Simulation summary

| formula | space group | theory | remark | result |
|---|---|---|---|---|
| CaAl2SiO6 | Cc | r²SCAN | - | elastic stiffness C44 109 GPa; elastic stiffness C55 74.4 GPa; elastic stiffness C66 93.2 GPa; elastic stiffness C15 24.3 GPa; elastic stiffness C25 16.0 GPa; elastic stiffness C35 -3.5 GPa |
| AlNi4Zr2Sb | P-3m1, trigonal | r²SCAN | - | elastic stiffness C11 277 GPa; elastic stiffness C12 123 GPa; elastic stiffness C13 103 GPa; elastic stiffness C33 232 GPa; elastic stiffness C44 76.2 GPa; elastic stiffness C14 -11.4 GPa |
| La6P2SeS3 | C2/m, monoclinic | r2SCAN+rVV10 | - | elastic stiffness C46 -12.3 GPa |
| Al2La6C | Fm-3m, cubic | r²SCAN | - | elastic stiffness C11 76.7 GPa; elastic stiffness C12 21.5 GPa; elastic stiffness C44 28.1 GPa |
| Ag2SbTe5 | P-1 | r2SCAN+rVV10 | - | elastic stiffness C45 -0.2 GPa; elastic stiffness C46 0.0 GPa; elastic stiffness C56 0.0 GPa |
| BiAu2K4Sb | Amm2, orthorhombic | r2SCAN+rVV10 | - | elastic stiffness C11 27.7 GPa; elastic stiffness C12 5.2 GPa; elastic stiffness C13 21.6 GPa; elastic stiffness C22 40.2 GPa; elastic stiffness C23 12.1 GPa; elastic stiffness C33 42.0 GPa |
| Zn8Au2Rh | C2/m, monoclinic | r²SCAN | - | elastic stiffness C46 7.8 GPa |
| V3TiO9 | Cc, monoclinic | r2SCAN+U | - | elastic stiffness C11 67.3 GPa; elastic stiffness C12 27.9 GPa; elastic stiffness C13 11.3 GPa; elastic stiffness C22 93.9 GPa; elastic stiffness C23 36.9 GPa; elastic stiffness C33 74.2 GPa |
| Hf2Sc2N3 | C2/m, monoclinic | r²SCAN | - | elastic stiffness C46 -5.4 GPa |
| Cu2BaS2 | Pnma, orthorhombic | r²SCAN | - | elastic stiffness C44 37.0 GPa; elastic stiffness C55 29.4 GPa; elastic stiffness C66 45.9 GPa |
| TiNb2Bi | Cmcm | r²SCAN | - | elastic stiffness C11 166 GPa; elastic stiffness C12 71.8 GPa; elastic stiffness C13 76.9 GPa; elastic stiffness C22 195 GPa; elastic stiffness C23 92.1 GPa; elastic stiffness C33 162 GPa |
| BiAl2La5 | I4/mcm, tetragonal | r²SCAN | - | elastic stiffness C11 68.9 GPa; elastic stiffness C12 36.3 GPa; elastic stiffness C13 36.6 GPa; elastic stiffness C33 45.7 GPa; elastic stiffness C44 25.4 GPa; elastic stiffness C66 27.5 GPa |
| HfZrSe4 | C2/m | r2SCAN+rVV10 | - | elastic stiffness C44 45.8 GPa; elastic stiffness C55 7.8 GPa; elastic stiffness C66 5.1 GPa; elastic stiffness C15 2.4 GPa; elastic stiffness C25 -1.4 GPa; elastic stiffness C35 -16.9 GPa |
| CmTaO4 | P2/c, monoclinic | r²SCAN | - | elastic stiffness C11 288 GPa; elastic stiffness C12 104 GPa; elastic stiffness C13 131 GPa; elastic stiffness C22 198 GPa; elastic stiffness C23 100 GPa; elastic stiffness C33 296 GPa |
| WOCl4 | I4, tetragonal | r2SCAN+rVV10 | - | elastic stiffness C16 1.6 GPa |
| Al3ZnZr3 | C2/m, monoclinic | r²SCAN | - | elastic stiffness C46 -0.9 GPa |
| RuAgF6 | R-3, rhombohedral | r²SCAN | - | elastic stiffness C11 26.2 GPa; elastic stiffness C12 7.7 GPa; elastic stiffness C13 14.0 GPa; elastic stiffness C33 26.1 GPa; elastic stiffness C44 14.1 GPa; elastic stiffness C14 -6.5 GPa |
| HoFeC2 | Amm2 | r²SCAN | - | elastic stiffness C44 126 GPa; elastic stiffness C55 78.3 GPa; elastic stiffness C66 88.3 GPa |
| BiAgKRb | Amm2, orthorhombic | r2SCAN+rVV10 | - | elastic stiffness C11 28.0 GPa; elastic stiffness C12 6.4 GPa; elastic stiffness C13 17.9 GPa; elastic stiffness C22 35.7 GPa; elastic stiffness C23 9.4 GPa; elastic stiffness C33 31.0 GPa |
| α-CuAgPO4 | - | r²SCAN | - | elastic stiffness C11 122 GPa; elastic stiffness C12 94.0 GPa; elastic stiffness C13 72.2 GPa; elastic stiffness C22 207 GPa; elastic stiffness C23 86.9 GPa; elastic stiffness C33 117 GPa |
| AlIrMn2 | F-43m, cubic | r²SCAN | elastically unstable | elastic stiffness C11 145 GPa; elastic stiffness C12 148 GPa; elastic stiffness C44 134 GPa |
| Pt5ZnAl2 | Cmmm | r²SCAN | - | elastic stiffness C11 304 GPa; elastic stiffness C12 186 GPa; elastic stiffness C13 182 GPa; elastic stiffness C22 326 GPa; elastic stiffness C23 164 GPa; elastic stiffness C33 326 GPa |
| Zn2(SeO4)(TeO3) | P21 | r²SCAN | - | elastic stiffness C46 -2.6 GPa |
| Hf4TiN5 | I4/m | r²SCAN | - | elastic stiffness C16 43.6 GPa |
| La2Mg4IrAg | Amm2 | r²SCAN | - | elastic stiffness C11 72.8 GPa; elastic stiffness C12 55.7 GPa; elastic stiffness C13 30.2 GPa; elastic stiffness C22 66.9 GPa; elastic stiffness C23 49.1 GPa; elastic stiffness C33 99.5 GPa |
| Ni12Hf2Si7 | P-3, trigonal | r²SCAN | - | elastic stiffness C11 301 GPa; elastic stiffness C12 135 GPa; elastic stiffness C13 168 GPa; elastic stiffness C33 236 GPa; elastic stiffness C44 92.6 GPa; elastic stiffness C14 -10.4 GPa |
| C12H32Cl2MgN4O6 | P-1, triclinic | r2SCAN+rVV10 | - | elastic stiffness C11 21.9 GPa; elastic stiffness C12 7.9 GPa; elastic stiffness C13 9.9 GPa; elastic stiffness C22 28.9 GPa; elastic stiffness C23 8.1 GPa; elastic stiffness C33 25.6 GPa |
| BaSrZn2 | Pmc21 | r²SCAN | - | elastic stiffness C11 41.0 GPa; elastic stiffness C12 16.1 GPa; elastic stiffness C13 19.0 GPa; elastic stiffness C22 29.0 GPa; elastic stiffness C23 17.4 GPa; elastic stiffness C33 37.6 GPa |
| Ti3InBi5 | P6/mmm | r2SCAN+rVV10 | elastically unstable | elastic stiffness C11 93.5 GPa; elastic stiffness C12 50.8 GPa; elastic stiffness C13 19.8 GPa; elastic stiffness C33 57.0 GPa; elastic stiffness C44 -9.4 GPa |
| Ge3Te4 | C2/m, monoclinic | r2SCAN+rVV10 | - | elastic stiffness C11 89.8 GPa; elastic stiffness C12 23.3 GPa; elastic stiffness C13 23.4 GPa; elastic stiffness C22 81.5 GPa; elastic stiffness C23 34.1 GPa; elastic stiffness C33 65.6 GPa |
| BiZnSr2As | Cmc21, orthorhombic | r2SCAN+rVV10 | - | elastic stiffness C11 103 GPa; elastic stiffness C12 25.7 GPa; elastic stiffness C13 16.9 GPa; elastic stiffness C22 70.2 GPa; elastic stiffness C23 16.4 GPa; elastic stiffness C33 61.1 GPa |
| AlAgSeS | Cc, monoclinic | r²SCAN | - | elastic stiffness C11 95.8 GPa; elastic stiffness C12 40.9 GPa; elastic stiffness C13 54.1 GPa; elastic stiffness C22 98.2 GPa; elastic stiffness C23 55.9 GPa; elastic stiffness C33 74.2 GPa |